Crystal  Space group  Theory  Result
TiNbAu  P4/nmm  rev-vdW-DF2  unit-cell volume (6 atoms) 103.2 Å³
Zr2Au  I4/mmm  DFT-r2SCAN  unit-cell volume 126.8 Å³; number of formula units Z 2; volume per atom 21.14 Å³
Ce₂Os₆B  Fm-3m  DFT-r2SCAN  unit-cell volume (Z = 4) 562.0 Å³
HfZr3STe7  P3m1  SCAN+rVV10  unit-cell volume 357.5 Å³; number of atoms in the cell 12
CaPdF₆  Fm-3m  WC  unit-cell volume (32 atoms) 564.2 Å³
CaGdIn₂  P4/mmm  DFT-r2SCAN  unit-cell volume (4 atoms) 110.6 Å³
BaSnS2  Pm  PET-OMAD-S (machine-learned potential)  unit-cell volume (4 atoms) 108.1 Å³; volume per atom 27.02 Å³
Ta₄ReTe₁₀  Cm  rVV10  unit-cell volume 830.4 Å³; number of formula units Z 2
Sc3CdAg2Sn3  Amm2  DFT-PBE  unit-cell volume (Z = 2) 404.4 Å³
CrMn₃N  Pmn2₁  DFT-r2SCAN  unit-cell volume (Z = 2) 124.1 Å³; volume per atom 12.41 Å³
RbCuO₂  Cmcm  WC  unit-cell volume 311.7 Å³; number of formula units Z 4
La₅Al₂Ge₂  Cmce  DFT-r2SCAN  unit-cell volume 1092 Å³; number of atoms in the cell 36
NbSnSi4Ge6  C222  DFT (LDA)  unit-cell volume (Z = 2) 544.3 Å³; volume per atom 22.68 Å³
Fe₇Ni  P-6m2  PET-OMat-S (machine-learned potential)  unit-cell volume (8 atoms) 83.02 Å³
MoNi₃Si₅  P3m1  PET-OMat-S (machine-learned potential)  unit-cell volume 123.2 Å³; number of atoms in the cell 9
Ca₂RhCuSn₄  Amm2  DFT-r2SCAN  unit-cell volume 361.4 Å³; number of formula units Z 2
MgBeSe₂  Cm  DFT-HSE06  unit-cell volume (16 atoms) 340.9 Å³
BaGeTe₂  R-3m  DFT-r2SCAN  unit-cell volume (hexagonal axes) 421.4 Å³; number of atoms in the cell 12
PbCdSn2Se4  P2/m  BEEF-vdW  unit-cell volume (8 atoms) 226.1 Å³
Nb  Pm-3n  GFN1-xTB (tight binding)  unit-cell volume 160.8 Å³; number of atoms in the cell 8; volume per atom 20.10 Å³
Ba₂ZnSi₂O₇  C2/c  DFT-r2SCAN  unit-cell volume (Z = 4) 714.7 Å³
Cr₈Rh  I4/mmm  DFT-r2SCAN  unit-cell volume (18 atoms) 237.6 Å³
AlIn3As4  P-43m  DFT-PBEsol  unit-cell volume 219.3 Å³; number of atoms in the cell 8
Sr5Cu  P4/mmm  r²SCAN+D3(BJ)-ATM  unit-cell volume (Z = 1) 264.5 Å³
SnSSe  P-3m1  optB88-vdW  unit-cell volume 152.7 Å³; number of formula units Z 2
CaZrS₃  R-3  DFT-r2SCAN  unit-cell volume (hexagonal axes, Z = 6) 719.1 Å³
Ca₃Fe₇Si₆O₂₄  P1  r²SCAN+U  unit-cell volume 846.4 Å³; number of atoms in the cell 80
RbAuBr₂  R-3m  r²SCAN+rVV10  unit-cell volume (hexagonal axes, Z = 3) 384.4 Å³; volume per atom 32.03 Å³
CeVO₃  Pm-3m  MACE-MPA-0 (machine-learned potential)  unit-cell volume 60.57 Å³; number of formula units Z 1
Cs₂LiVI₆  P-3m1  DFT-PBEsol  unit-cell volume 375.3 Å³; number of formula units Z 1; volume per atom 37.53 Å³
LiCrVF6  P312  DFT-r2SCAN  unit-cell volume 95.31 Å³; number of formula units Z 1
NaMo₃Se₃  P6₃/m  DFT-r2SCAN  unit-cell volume (14 atoms) 299.2 Å³; volume per atom 21.37 Å³